{"compound": "BaSr2Nb4O8Te", "space_group": "P21/m", "method": "r²SCAN", "density [g/cm³]": 6.07, "energy above competing phases [meV/atom]": 63, "cohesive energy [eV/atom]": 6.25}
{"compound": "Ni₂ZrS₄", "space_group": "P2/m", "method": "r²SCAN+rVV10", "density [g/cm³]": 4.63, "energy above competing phases [meV/atom]": 62, "cohesive energy [eV/atom]": 5.01}
{"compound": "CuSn₂Sb", "space_group": "R3m", "method": "r²SCAN", "density [g/cm³]": 7.211, "mean distance to the nearest neighbour [Å]": 2.753, "lattice constant a [Å]": 4.241, "lattice constant c [Å]": 18.74, "mean distance from the Cu site to its 6 nearest neighbours [Å]": 2.716}
{"compound": "amorphous Al55Zn35Si10 oxide", "method": "r²SCAN+rVV10", "remark": "a learned potential made the glass", "density [g/cm³]": 3.771, "Young's modulus [GPa]": 115.093, "mean coordination of the cations": 4.357, "mean bond length [Å]": 1.849, "formation energy [eV/atom]": -2.699}
{"compound": "amorphous 85.6HfO₂–11.3SiO₂–3.1Y₂O₃ (mol%)", "method": "r²SCAN+rVV10", "remark": "a learned potential made the glass", "density [g/cm³]": 8.455, "Young's modulus [GPa]": 141.638, "mean coordination of the cations": 6.109, "mean bond length [Å]": 2.086, "formation energy [eV/atom]": -3.648}
{"compound": "EuCu", "space_group": "P63/mmc", "method": "GGA-PBEsol", "density [g/cm³]": 6.915, "mean distance to the nearest neighbour [Å]": 2.719, "lattice constant a [Å]": 4.167, "lattice constant c [Å]": 13.76, "mean distance from the Eu site to its 6 nearest neighbours [Å]": 3.032}
{"compound": "γ-In₂Se₃", "method": "r²SCAN+rVV10", "density [g/cm³]": 5.36, "energy above competing phases [meV/atom]": -20, "cohesive energy [eV/atom]": 3.35, "lab value": "In2Se3 (orthorhombic): density 5.67 g/cm³; In2Se3 (phase not stated): cohesive energy 3.05 eV per atom (heats of formation)"}
{"compound": "amorphous 19.9Al₂O₃–4.3Ta₂O₅–75.8TeO₂ (mol%)", "method": "r²SCAN+rVV10", "remark": "a learned potential made the glass", "density [g/cm³]": 5.03}